Computed values

DFT-PBE predicts that SnSiO4 (C2) has a cell volume of 467.2 Å³, a number of atoms in the cell of 24 and a volume per atom of 19.46 Å³.